Q: What does r2SCAN give for Mg2CdO3 in P42/mmc?
A: The volume of the conventional unit cell (Z = 2) is 196.2 Å³ and the volume per atom is 16.35 Å³.